Task: estimate the PBE result for InGa6YN8 (No. 111).
Answer: unit cell volume 208.7 Å³ and number of formula units Z 1